{"formula": "Li9BN4", "sg": "C2/c", "xc": "DFT (r2SCAN)", "cell volume V (56 atoms) [Å³]": 542.1}